Within BEEF-vdW, the Rh-Ni-Ag-Ti compound RhNiAgTi<sub>3</sub> (No. 38) is found to have an electronic density of states near the Fermi level (within about 0.2 eV) of 1.420 states/eV per atom.
Within SevenNet-l3i5 (machine-learned potential), the Zr-Ag-Au-Zn compound Zr<sub>6</sub>AgAuZn<sub>4</sub> (No. 139) (remark: doubtful: it relaxed to a cell whose proportions differ from the given one's by over 8%) is found to have a G<sub>H</sub> of 24.53 GPa, a modulus of elasticity (Hill average) of 68.48 GPa, a largest normal-mode wavenumber at the simulation cell's Brillouin-zone center of 190.4 cm^-1, a mixing energy relative to Zr<sub>3</sub>AgZn<sub>2</sub> and Zr<sub>3</sub>AuZn<sub>2</sub> in the P4/mmm structure of -0.828 meV per atom, an isotropic Poisson ratio (VRH) of 0.396 and an aggregate compressional wave velocity V<sub>P</sub> of 4.229 km s⁻¹.
Within r²SCAN, Sc3Ni8Rh (R3m) is found to have a NN Ni–Ni separation of 2.36 Å, a d<sub>NN</sub>(Sc–Ni) of 2.67 Å and a d<sub>NN</sub>(Ni–Rh) of 2.72 Å.
Within r2SCAN+U+rVV10, potassium mercury manganese chloride (K<sub>2</sub>HgMnCl<sub>6</sub>) (No. 2) is found to have a magnitude of the Mn quadrupole coupling constant of 3.05 MHz and a highest-frequency Mn NQR line of 0.904 MHz.
LiMg7Mo16O32 (P1) was studied in r2SCAN+U, where its heat of formation equals -2.2 eV per atom.
Within r²SCAN, the Ca-Ni-In-Sn compound Ca<sub>3</sub>NiIn<sub>3</sub>Sn<sub>2</sub> (No. 189) is found to have a volume-normalized absorption cross section of a small nanosphere in water (400–700 nm) of 16 μm²/μm³ and a volume-normalized absorption cross section of a small nanosphere in water (700–1350 nm) of 4.1 μm²/μm³.
Within PBEsol, B<sub>2</sub>NP (No. 31) (-0.75% [010] uniaxial strain) is found to have a ΔE vs. the undeformed cell of 0.900 meV per atom and a tension-positive uniaxial stress of -4.315 GPa.
germanium monoselenide (No. 87) was studied in r2SCAN+rVV10, where its valence-band hole effective mass within the ab plane equals 2.0 mₑ and its c-axis hole mass m<sub>h</sub>,c equals 0.089 mₑ.
Within HSE06, a (101) slab of Ti-Ru-Al compound Ti<sub>4</sub>Ru<sub>5</sub>Al (No. 123) (8.9 Å slab) is found to have an E<sub>vac</sub> − E<sub>F</sub> of 3.5 eV.
yttrium scandium selenide (YSc<sub>4</sub>Se<sub>5</sub>) (No. 71) was studied in r²SCAN, where its volume-normalized absorption cross section of a small nanosphere in water (400–700 nm) equals 42 μm²/μm³ and its volume-normalized absorption cross section of a small nanosphere in water (700–1350 nm) equals 9.5 μm²/μm³.
Within r2SCAN+rVV10, C<sub>6</sub>H<sub>18</sub>N<sub>16</sub>O<sub>6</sub> (No. 2) is found to have a mean net atomic charge of C from Bader analysis of 1.45 e, a mean net atomic charge of H from Bader analysis of 0.50 e, a mean net atomic charge of O from Bader analysis of -0.75 e and a mean net atomic charge of N from Bader analysis of -0.83 e.
Within r²SCAN, magnesium chromium selenide (MgCr<sub>4</sub>Se<sub>8</sub>) (No. 216) (absolute temperature 300 K) is found to have a third-order force as a percentage of the second-order force for classical thermal displacements of 20, a percentage contribution of four-phonon processes to the scattering of heat-carrying phonons of 9 and a percentage contribution of tunneling to thermal conductivity of 4.
The (100) surface of Hf2Co2Ir2GaAl (P-4m2) (ending in HfCoIrAl over HfCoIrGa) was studied in r²SCAN, where its E<sub>vac</sub> − E<sub>F</sub> equals 4.4 eV.
the Mn-Ru-Al compound MnRu<sub>3</sub>Al<sub>2</sub> (No. 65) was studied in r²SCAN, where its magnetization equals 0.36 T and its spin polarization ratio at the Fermi level equals 21 %.
Within r²SCAN, Hg3Mg3Se5Te (P3m1) is found to have an average volume per atom of 29 Å3/atom.
Within HSE06, a phosphorus dopant on an oxygen site (PO) in non-crystalline Si<sub>40</sub>N<sub>40</sub>O<sub>20</sub> (at.%) (site-averaged) (remark: this method failed its lab check in oxides; a learned potential made the glass) is found to have a (+1/0) donor level above the valence band of 1.67 eV, a (+1/0) donor level below the conduction band of 3.02 eV, a (0/-1) acceptor level above the valence band of 2.08 eV, a (0/-1) acceptor level below the conduction band of 2.60 eV, a (+1/-1) transition level above the valence band of 1.88 eV and a (+1/-1) transition level below the conduction band of 2.81 eV.